First-principles data

Q: What does PBEsol give for In7PSb6 (space group I-4m2)?
A: The min. optical phonon freq. at Γ (imag. as negative) is 27.62 cm⁻¹, the average lattice thermal conductivity at 300 K is 7.348 W/mK, the phonon thermal conductivity κph in the plane normal to c at 300 K is 8.408 W/mK and the direction-averaged lattice contribution to the thermal conductivity at 300 K with every element isotopically pure is 7.377 W/mK.

Q: What does r²SCAN give for the (110) Sr2Hf3O8 surface (space group #12) (O termination above O and Sr)?
A: The calculated electronic band gap of the surface is 4.24 eV.

Q: What does r²SCAN give for Ta5W5Mo2 (space group #12)?
A: The E_form is -0.12 eV/atom.

Task: estimate the r²SCAN result for Cd2HgS2Se (space group #44).
Answer: E_form -0.59 eV/atom